When B$_7$O$_2$N$_5$F$_2$ in P2$_1$/m, no. 11 is calculated with r²SCAN+rVV10, the magnetic moment is 0.00 μB/formula unit.
We ran r²SCAN+rVV10 on Fe$_4$ZnGaN$_2$ in P$\bar{6}$m2, no. 187 (remark: another spin order may be lower) and found that its magnetic moment is 7.41 μB/formula unit.
We ran r²SCAN+SOC on half-Heusler MnPtSn in F-43m and found that its magnetic moment per formula unit is 3.87 μB.
When cubic HfO2 in Fm-3m is calculated with r²SCAN0, the net moment is 0.00 μB per formula unit.
We ran r²SCAN+rVV10 on TiNbS4 in P-3m1 and found that its total magnetic moment is 0.00 μB per formula unit.
When FeIn$_2$S$_4$ in I$\bar{4}$, no. 82 is calculated with HSE12 (remark: another spin order may be lower), the net magnetic moment is 4.00 μB per formula unit.
When Mn$_3$Ni$_5$ in Cmmm, no. 65 is calculated with r2SCAN meta-GGA, the total magnetic moment is 5.90 μB/formula unit.
When GeCr$_2$SiTe$_6$ in R3, no. 146 is calculated with HSE06 hybrid DFT (remark: another spin order may be lower), the net magnetic moment is 6.0 μB/formula unit.
When LuVBi2 in R-3m is calculated with r²SCAN+rVV10, the net magnetic moment per formula unit is 0.00 μB.
When CsMgCrF$_6$ in P312, no. 149 is calculated with r²SCAN+U, the net moment per formula unit is 3.00 μB.
We ran r²SCAN+D4 on Cl$_6$O$_7$ in C2, no. 5 and found that its total magnetic moment per formula unit is 0.00 μB.
We ran r2SCAN meta-GGA on CsSbBr6 in R-3 and found that its net magnetic moment per formula unit is 0.00 μB.